Computed values

B3LYP predicts that rhombohedral NiSnO3 (R-3, rhombohedral) (under uniaxial strain of -2.25% in the [11-20] direction) has a V/N of 11.4 Å^3/atom.

HSE06 with spin–orbit coupling predicts that mobile holes (h⁺) in orthorhombic Ga4SnO7 (Pmn21, orthorhombic) has a maximum power factor per unit relaxation time (PF/τ) at 300 K of 12 ×10¹⁰ W/(m K² s), a maximum power factor per unit relaxation time (PF/τ) at 600 K of 19 ×10¹⁰ W/(m K² s) and a maximum power factor per unit relaxation time (PF/τ) at 900 K of 19 ×10¹⁰ W/(m K² s).

r2SCAN gives ThFe4P12 (Im-3) a Th 6d electron count per atom (filled states) of 2.7, an occupied Th 6d band centre relative to the VBM of -5.35 eV, a Th 5f electron count per atom (filled states) of 0.9, an occupied Th 5f band centre relative to the VBM of -2.32 eV, a Fe 3d electron count per atom (filled states) of 7.1 and an occupied Fe 3d band centre relative to the VBM of -1.92 eV.

HSE06 predicts that K3CoF6 (C2/m) has a largest sphere-integrated Co moment magnitude of 3.22 μ_B and a largest sphere-integrated F moment magnitude of 0.10 μ_B.

r2SCAN+rVV10 gives orthorhombic Al4As2S3 (Cmc21, orthorhombic) a shear modulus of 29 GPa and an elastic modulus of 72 GPa.

r2SCAN predicts that trigonal La6MgGe2S14 (P3, trigonal) (for T = 300 K) has a phonon frequency below which 50% of the heat is carried of 36 cm-1 and a phonon frequency below which 90% of the heat is carried of 73 cm-1.

r2SCAN+U+rVV10 gives YFeO2(AsO4) (P21/m) a D_calc of 4.95 g/cm³ and an energy above the convex hull of competing phases of 239 meV/atom.

r2SCAN gives trigonal La3MgIn2 (P-3m1, trigonal) (remark: metallic, and in good metals electrons carry most of the heat) an electron thermal conductivity ke at 300 K (WF law) of 5.3 W/m·K, a bulk modulus divided by modulus of rigidity of 2.05, a speed of longitudinal sound waves of 3.54 km/s, a transverse sound velocity of 1.93 km/s, an average sound velocity of 2.15 km/s, a TD of 203 K and a minimum lattice thermal conductivity of 0.42 W/m·K.

r2SCAN gives Ag5Cu3 (I4mm) a V/N of 15.1 Å^3/atom.

r2SCAN predicts that a neutral V vacancy in columbite-type MgV2O6 (Pbcn) (V-rich) has a defect formation energy (no ionic relaxation) of 16.99 eV and a change in total magnetic moment of 1 μ_B.

r2SCAN predicts that monoclinic Ti8C4Bi (C2/m, monoclinic) has a density of electronic states at εF of 0.52 per eV per atom.

HSE06 gives a gamma-SeO2(010) slab (terminated by a half layer of O, with Se (out of SeO), O (out of SeO), O, a half layer of O and Se beneath, from the bulk band edges) a surface electron affinity (EA) of 3.72 eV.

r2SCAN gives RbLiNd2Mo4O16 (C2/c) (remark: 4f levels left out) an energy above the ground-state hull of 0.0 meV/atom and a D_calc of 5.00 g/cm³.

HSE06 predicts that tetragonal Cs2SrF4 (I4/mmm, tetragonal) (-1% (001) biaxial strain) (remark: without LO-TO splitting) has a highest-frequency Γ mode without LO–TO splitting of 370 cm-1.

r2SCAN gives Gd2O3 (Ia-3) (at 600 K) a lattice heat conductivity of 5.0 W/m·K, a lattice thermal conductivity κ_pure of isotopically pure material of 5.3 W/m·K, a phonon thermal conductivity for a grain size of 100 nm of 3.4 W/m·K, a lattice thermal diffusivity of 2.0 mm²/s, a CV/V of 2.50 MJ/(m³ K) and an anharmonic phonon linewidth as a percentage of phonon frequency (weighted by heat capacity) of 3.4.

r2SCAN+rVV10 gives tetragonal ordered Rb0.5K0.5MgP (P4mm, tetragonal) a calculated bandgap of 2.16 eV.